Compound	Symmetry	System	Theory	Remark	Result
Ni5Ru	Cmmm	-	r2SCAN	-	abs. cross section per particle volume (small sphere in water, 400–700 nm) 11 μm²/μm³; abs. cross section per particle volume (small sphere in water, 700–1350 nm) 2.8 μm²/μm³
Ca3SbN	Pm-3m	(110) surface	r2SCAN+rVV10	-	surface formation energy 1.14 J/m^2
As2SeS2	P21/c	Se self-interstitial, at the allowed chemical potentials that minimize its formation energy	r2SCAN+rVV10 with HSE06 band edges	further charges may be stable	E_form (EF at midgap) 0.89 eV
MgGeN2 (010)/hexagonal GaN (11-20) heterojunction	-	-	r2SCAN+rVV10 with HSE06 band edges	-	ΔEv (MgGeN2 relative to GaN) -0.644 eV; ΔEc (MgGeN2 relative to GaN) 0.322 eV
SrZnNi(PO4)2	P-1	-	r2SCAN+U	-	root-mean-square displacement of Sr along one axis at 298 K 0.090 Å; root-mean-square displacement of Zn along one axis at 298 K 0.092 Å; root-mean-square displacement of Ni along one axis at 298 K 0.074 Å; root-mean-square displacement of P along one axis at 298 K 0.070 Å; root-mean-square displacement of O along one axis at 298 K 0.092 Å
CrMnAlB2	Amm2	-	r2SCAN	-	Weiss constant θ -624 K
CaHAsO4·2H2O	Cc	-	r2SCAN+rVV10	-	second-order elastic constant C46 -2.1 GPa
Ba3ZnIn	P21/c	-	r2SCAN	-	N(EF) 0.64 per eV per atom